KPa₂S₅ (Immm) by r2SCAN+rVV10 => N(EF) with SOC 0.67 per eV per atom
PtCu4Zn3 (Pmma) by DFT-r2SCAN => N(EF) with SOC 0.29 per eV per atom, E_coh with spin-orbit coupling 3.32 eV atom⁻¹
CoAuAl2 (P4/mmm) by DFT-r2SCAN => N(EF) with SOC 0.18 per eV per atom
SrNiSn (C2/m) by DFT-r2SCAN => N(EF) with SOC 0.61 per eV per atom
YIn2Sn (P4/mmm) by DFT-r2SCAN => N(EF) with SOC 0.42 per eV per atom
La₂IrGe₃ (Fmmm) by DFT-r2SCAN => N(EF) with SOC 0.33 per eV per atom
Hf₃Co₂Ga₄ (P6̄) by DFT-r2SCAN => N(EF) with SOC 0.36 per eV per atom
FeIr₂Ge₄ (C2/m) by DFT-r2SCAN => N(EF) with SOC 0.31 per eV per atom